HfIr$_3$(100) on top of Ba$_2$NF(10$\bar{1}$4) | r2SCAN+rVV10 | minimum distance across the interface d$_{min}$ 2.22 Å | interface dipole 3.61 eV
NbRu(101) on top of Ca$_4$Bi$_2$O(001) | r2SCAN+rVV10 | minimum distance across the interface d$_{min}$ 2.88 Å | interface dipole 1.04 eV
LaCu$_2$(10$\bar{1}$1) on top of CsF(100) | r2SCAN+rVV10 | minimum distance across the interface d$_{min}$ 2.37 Å | interface dipole 2.43 eV
HfGe$_2$(001) on top of BaAgP(10$\bar{1}$2) | r2SCAN+rVV10 | minimum distance across the interface d$_{min}$ 2.40 Å | interface dipole 1.31 eV
Ta$_2$C(0001) on top of AgLaOS(001) | r2SCAN+rVV10 | minimum distance across the interface d$_{min}$ 2.43 Å | interface dipole 0.228 eV
Cu$_3$NbSe$_4$(100) on top of t-HfO$_2$(001) | r2SCAN+rVV10 | minimum distance across the interface d$_{min}$ 1.89 Å
Ni$_2$Ge(001) on top of YOF(01$\bar{1}$2), fit 2 | r2SCAN+rVV10 | minimum distance across the interface d$_{min}$ 1.88 Å | interface dipole 0.899 eV
Ag(111) on top of NaH(100) | r2SCAN+rVV10 | minimum distance across the interface d$_{min}$ 2.10 Å | interface dipole 2.43 eV